DFT results

* intermetallic NiAl [Pmmn]: HSE06 hybrid DFT lowest optical phonon at the zone centre (negative if imaginary) 103.7 cm⁻¹